trigonal Pt₂Se₃Tl (P-3m1), P_{Se} center, in the growth that favours it most by r²SCAN with HSE06 band edges -> formation energy (E_F = E_g/2) 0.87 eV